PET-MAD-S 1.6 (machine-learned potential) gives Ag12Ga3Pt (Im-3m, #229) a cell volume V (32 atoms) of 542.3 Å³.

DFT (r2SCAN) predicts that MnNi2 (C2/m, #12) has a cell volume V of 68.43 Å³ and a number of formula units Z of 2.